Within r²SCAN, La4Ga2Ge5 in P2/m is found to have a position of the reflectivity dip of 520 nm and a reflectance at the dip minimum of 47 %.

K4Ge2O[B4O8(OH)]2 in C2/c was studied in HSE06, where its calculated bandgap energy equals 6.24 eV.

Within r²SCAN+rVV10 with HSE06 band edges, the 2D heterostructure PtTeS/WS2 (remark: this method failed a lab check: barrier for holes) is found to have a VBO (WS2 − PtTeS) of 0.600 eV.

Within r²SCAN+rVV10 shifted to the HSE06 gap, C13H9BrF5N in Pc is found to have a RI at 589 nm (along b) of 1.65, a n (λ = 589 nm, E at 25° to c) of 1.68 and a refractive index at 589 nm for light polarized at 35° to a of 1.83.